{"compound": "monolayer PtSe2 on Mg(0001)", "method": "r²SCAN+rVV10 with HSE06 band edges", "remark": "the sheet didn't stay whole; this method failed a lab check: a barrier's change between two contacts, against spectra", "n-type SBH [eV]": 1.32, "p-type SBH [eV]": 0.418}
{"compound": "6H-SiC(000-1)/dimolybdenum boride interface", "method": "r²SCAN with HSE06 band edges", "remark": "this method failed its lab check", "n-type SBH [eV]": 1.22, "p-type SBH [eV]": 1.69}
{"compound": "titanium disulfide/ML tin disulfide", "method": "r²SCAN+rVV10 with HSE06 band edges", "remark": "this method failed a lab check: a barrier's change between two contacts, against spectra", "n-type SBH [eV]": 0.846, "p-type SBH [eV]": 1.62}
{"compound": "orthorhombic titanium monosilicide (001) contact on cubic cadmium telluride (110)", "method": "r²SCAN+rVV10 with HSE06 band edges", "remark": "this method failed a lab check: a barrier's change between two metals on one substrate", "n-type SBH [eV]": 0.48, "p-type SBH [eV]": 0.81}
{"compound": "monolayer ZrS3 on VN(100)", "method": "r²SCAN+rVV10 with HSE06 band edges", "remark": "this method failed a lab check: a barrier's change between two contacts, against spectra", "n-type SBH [eV]": 0.0157, "p-type SBH [eV]": 2.01}
{"compound": "interstitial chlorine segregated at the NiGe(001)/Ge(001) interface", "system": "1.03 x 10^14 cm^-2", "method": "r2SCAN meta-GGA", "remark": "another sort of site lies lower; the Fermi level reaches a band edge; an idealized interface; this method failed its lab check", "Schottky barrier height for electrons [eV]": 0.39, "hole barrier height [eV]": -0.04}
{"compound": "cobalt(0001)/tin dioxide (101) (rutile structure)", "method": "r²SCAN+rVV10 with HSE06 band edges", "n-type SBH [eV]": -0.05}
{"compound": "orthorhombic Ru2Si(010) contact on tetragonal CaGeN2(100)", "method": "r²SCAN+rVV10 with HSE06 band edges", "remark": "this method failed a lab check: a barrier's change between two metals on one substrate", "n-type SBH [eV]": 1.49, "p-type SBH [eV]": 2.52}
{"compound": "monoclinic Cu6Sn5(001) contact on cubic silicon(100)", "method": "r²SCAN+rVV10 with HSE06 band edges", "remark": "this method failed a lab check: a barrier's change between two metals on one substrate", "n-type SBH [eV]": 0.619, "p-type SBH [eV]": 0.497}
{"compound": "Sc3FeC4 on 3C-SiC(001)", "method": "r²SCAN with HSE06 band edges", "remark": "this method failed its lab check", "n-type SBH [eV]": 0.18, "p-type SBH [eV]": 2.04}
{"compound": "cubic nickel monoaluminide (110) contact on cubic gallium phosphide (110)", "method": "r²SCAN+rVV10 with HSE06 band edges", "remark": "this method failed a lab check: a barrier's change between two metals on one substrate", "n-type SBH [eV]": 0.914, "p-type SBH [eV]": 1.30}
{"compound": "hexagonal magnesium(0001) contact on cubic SiC2N4(111)", "method": "r²SCAN+rVV10 with HSE06 band edges", "remark": "this method failed a lab check: a barrier's change between two metals on one substrate", "n-type SBH [eV]": 2.12, "p-type SBH [eV]": 3.45}